Calculated properties

[r²SCAN] cubic Pd3Sb (palladium antimonide) (Fm-3m, #225): volume of the conventional unit cell (Z = 4) = 260.2 Å³
[GGA-PBEsol] monoclinic Cs2KNa3I6 (cesium potassium sodium iodide) (Cm, #8): unit cell volume (Z = 2) = 988.7 Å³
[r²SCANh] cubic Nd3Cu3Sb4 (neodymium copper antimonide) (I-43d, #220): volume of the unit cell (40 atoms) = 924.4 Å³, volume per atom = 23.11 Å³
[CHGNet 0.3.0 (machine-learned potential)] monoclinic intermetallic Ru4CoIr7 (C2, #5): cell volume V = 336.6 Å³, number of atoms in the cell = 24
[GGA-PBEsol] B19 WIr (Pmma): unit cell volume = 59.00 Å³, number of formula units Z = 2, volume per atom = 14.75 Å³
[GGA-PBE] cubic intermetallic GdPt5 (F-43m, #216): cell volume V (24 atoms) = 429.1 Å³, volume per atom = 17.88 Å³
[r²SCAN+rVV10] Ba2NiRhF (R3m): volume of the conventional unit cell (hexagonal axes, 15 atoms) = 379.1 Å³
[LDA] CoSb3 (Im-3): volume of the unit cell (32 atoms) = 708.8 Å³, volume per atom = 22.15 Å³
[r²SCAN] tetragonal intermetallic ScMn2Al5 (I4/mmm, #139): unit cell volume = 247.5 Å³, number of atoms in the cell = 16, volume per atom = 15.47 Å³
[r²SCAN] orthorhombic Cd3Be2S5 (cadmium beryllium sulfide) (Imm2, #44): volume of the unit cell (Z = 2) = 407.9 Å³
[GGA-PBE] monoclinic CrRe7Ge14 (chromium rhenium germanide) (Cm, #8): volume of the unit cell = 682.9 Å³, number of formula units Z = 2, volume per atom = 15.52 Å³
[PET-OMat-S (machine-learned potential)] Cu2MgSiS4 (Pc): unit-cell volume = 304.0 Å³, number of formula units Z = 2
[GGA-PBE] tetragonal B2Os5SiTa2 (P4/mbm, #127): unit cell volume (Z = 2) = 259.0 Å³
[r²SCAN] orthorhombic intermetallic CaAg6Al6 (Immm, #71): unit cell volume (26 atoms) = 456.3 Å³
[PET-MAD-S 1.6 (machine-learned potential)] Al5N2Sb2As (C2): volume of the conventional unit cell (20 atoms) = 369.0 Å³
[r²SCAN+rVV10] NaCaYCl6 (P-31c): cell volume (18 atoms) = 487.6 Å³
[GGA-PBE] cubic Sn3As4 (tin arsenide) (I-43d, #220): unit-cell volume = 800.0 Å³, number of atoms in the cell = 28, volume per atom = 28.57 Å³
[r²SCAN+rVV10] trigonal RbLiCeCl6 (rubidium lithium cerium chloride) (P-31c, #163): unit-cell volume = 556.7 Å³, number of formula units Z = 2
[rev-vdW-DF2] Pm2SCl2 (R-3m): unit-cell volume (hexagonal axes, 15 atoms) = 384.1 Å³, volume per atom = 25.61 Å³
[r²SCAN] TiN (titanium nitride): unit cell volume = 76.27 Å³, number of formula units Z = 4, volume per atom = 9.534 Å³
[r²SCAN] rhombohedral BO3Pb (R-3c, #167): cell volume (hexagonal axes, 30 atoms) = 384.3 Å³
[r²SCAN+D3(BJ)] SbPSe (P4/nmm): volume of the conventional unit cell = 133.9 Å³, number of atoms in the cell = 6, volume per atom = 22.31 Å³
[r²SCAN] tetragonal CoTe (cobalt telluride) (P4/nmm, #129): unit-cell volume (4 atoms) = 92.20 Å³
[PET-OMAD-S (machine-learned potential)] CsCl-type RuSi (Pm-3m, #221): volume of the unit cell = 24.61 Å³, number of atoms in the cell = 2
[HSE] witherite (BaCO3) (Pnma, #62): volume of the unit cell = 308.6 Å³, number of atoms in the cell = 20, volume per atom = 15.43 Å³
[optPBE-vdW] monoclinic intermetallic La2NiPtZn (Cm, #8): volume of the unit cell = 223.3 Å³, number of atoms in the cell = 10
[SCAN+rVV10] MnPtSe2S2 (P2/m) (remark: not the ground state): cell volume = 121.6 Å³, number of atoms in the cell = 6
[r²SCAN] Li3POSe3 (Cm): unit cell volume = 312.2 Å³, number of formula units Z = 2
[PBE+D3] triclinic C3H4SeS (P-1, #2): cell volume V = 242.8 Å³, number of formula units Z = 2
[PET-OMat-S (machine-learned potential)] orthorhombic intermetallic IrRh2Al4 (Cmmm, #65): cell volume = 210.8 Å³, number of atoms in the cell = 14, volume per atom = 15.06 Å³
[HSE] orthorhombic intermetallic Mg3Y2CuAu (Amm2, #38): conventional cell volume (Z = 2) = 327.1 Å³
[optB86b-vdW] tetragonal SiTeZr (P4/nmm, #129): unit-cell volume (6 atoms) = 129.4 Å³, volume per atom = 21.56 Å³